First-principles data

formula & symmetry & method & remark & result \\
\hline
orthorhombic Cs₂OSeCl₄ & Cmcm & r2SCAN+rVV10 & - & mean electron effective mass 1.60 electron masses \\
Cu6GaO8 & Fm-3m & r2SCAN & - & log moment slope with log volume 0.57; hydrostatic bulk modulus 155 GPa \\
Gd3Si5 on Si(110) & - & r2SCAN & - & interface energy 0.97 J/m² \\
interface between YSi and Si(100), with Ga segregation & - & r2SCAN & - & interface energy 0.81 J/m² \\
Ba3SrSn2O6 & P-3m1 & r2SCAN & has imaginary modes; without LO-TO splitting & highest zone-center phonon frequency 681 cm⁻¹ \\
orthorhombic NaLaUS₄ & Imma & r2SCAN+rVV10 & - & other spins edge below the valence band top 1.98 eV; other spins edge above the conduction band bottom 0.87 eV \\
monoclinic Cu₂ZrSeS₂ & C2/m & HSE06 & - & calculated band gap 1.03 eV \\
monoclinic MnScCl₅ & C2/c & r2SCAN+U+rVV10 & - & field gradient Vzz (Mn) -2.85 ×10²¹ V/m²; field gradient's asymmetry (Mn) 0.34; quadrupole coupling size (Mn) 22.8 MHz; highest NQR line (Mn) 6.68 MHz; field gradient Vzz (Sc) 1.35 ×10²¹ V/m²; field gradient's asymmetry (Sc) 0.65 \\
cubic Rb₂InCrBr₆ & Fm3̄m & r2SCAN+U+rVV10 & - & energy above hull 53 meV/atom; density 4.17 g/cm³ \\
triclinic C₈H₈EuNO₉ & P1̄ & r2SCAN+rVV10 & - & volume 9.8 Å³ per atom \\
C11H13N5O4 & P21 & r2SCAN+rVV10 & - & electron mass (along a) 2.9 m_e; electron mass (along b) 11 m_e \\
wurtzite-stannite copper zinc germanium sulfide & - & phonons at Γ and the response to a field (r2SCAN) & - & static permittivity, as AMSET was given it 9.8; polar phonon's effective energy 36 meV \\